| compound | symmetry | method | result |
|---|---|---|---|
| AlAsO4 | I-4, tetragonal | r2SCAN | ab-plane hole mass 14 m_e; hole effective mass along the c axis 20 m_e |
| La3GeS6 | Cmc21 | r2SCAN+rVV10 | m*_h,a 2.9 m_e; hole effective mass along the c axis 3.5 m_e; m*_h,b 12 m_e |
| Fe15Ge8O36 | P-1, triclinic | r2SCAN+U | m*_h,b 25 m_e |
| Rb3Ca2Cl7 | I4/mmm, tetragonal | r2SCAN+rVV10 | ab-plane hole mass 5.0 m_e; hole effective mass along the c axis 3.9 m_e |
| TlGaTeO6 | P-31c | r2SCAN | ab-plane hole mass 12 m_e; hole effective mass along the c axis 3.2 m_e |
| K2NaTiF6 | Immm, orthorhombic | r2SCAN+U | hole effective mass along the c axis 19 m_e; m*_h,a 34 m_e; m*_h,b 43 m_e |
| Sr2CuTeO6 | I4/m, tetragonal | r2SCAN | ab-plane hole mass 2.2 m_e; hole effective mass along the c axis 1.0 m_e |
| Ca4Zn3F14 | P-62m, hexagonal | r2SCAN | ab-plane hole mass 21 m_e; hole effective mass along the c axis 4.1 m_e |
| AgSO4 | Pnma, orthorhombic | r2SCAN | m*_h,b 1.4 m_e; hole effective mass along the c axis 2.9 m_e; m*_h,a 5.8 m_e |
| RbAgI4 | C2/m, monoclinic | r2SCAN+rVV10 | m*_h (7° off [101]) 0.37 m_e; m*_h,b 2.0 m_e; m*_h (16° off [10−1]) 2.6 m_e |
| CsPuSnTe3 | P21/m, monoclinic | r2SCAN+rVV10 | m*_h,b 1.4 m_e; m_h* (2° from c*) 2.0 m_e; m_h at 2° to [100] 11 m_e |
| Sn2TeS6 | P-31m, trigonal | r2SCAN+rVV10 | ab-plane hole mass 1.5 m_e; hole effective mass along the c axis 0.80 m_e |